Simulation summary

hybrid DFT (HSE06) run on NaLu2NbO6 (Pnnm) finished: unit cell volume = 267.8 Å³, number of formula units Z = 2, volume per atom = 13.39 Å³
r2SCAN+rVV10 run on PbMo2O5(SeO3)2 (P-1) finished: unit cell volume (Z = 2) = 465.6 Å³
DFT-PBE run on Ta5ReB4 (P4/m) finished: unit cell volume (Z = 1) = 123.7 Å³, volume per atom = 12.37 Å³
r2SCAN+rVV10 run on Rb4CaF6 (R-3c) finished: unit cell volume (hexagonal axes, 66 atoms) = 1301 Å³
DFT-PBE run on BiNbSe4 (Cmmm) finished: unit cell volume (12 atoms) = 345.0 Å³
DFT (r2SCAN) run on Ti3Fe4Ga (P4/mmm) finished: unit cell volume (Z = 1) = 99.18 Å³
rSCAN run on HfTaNbCu (F-43m) finished: unit cell volume (16 atoms) = 276.1 Å³
rSCAN run on epsilon-NbN (P6_3/mmc) (remark: doubtful: differences from other cells or methods may come from unequal k-meshes, smearings or other settings) finished: unit cell volume (Z = 4) = 88.17 Å³